{"compound": "tetragonal CaGeN2", "space_group": "I-42d", "method": "DFT-LDA", "cell volume V (Z = 4) [Å³]": 201.6}
{"compound": "monoclinic BiAs5Sb2Se4Te8", "space_group": "Pm", "method": "HSE06+D3", "conventional cell volume (Z = 1) [Å³]": 570.3}